Calculated properties

With optB88-vdW, we obtain for monoclinic La3Sc3As2S (space group Cm) a unit cell volume (18 atoms) of 462.3 Å³.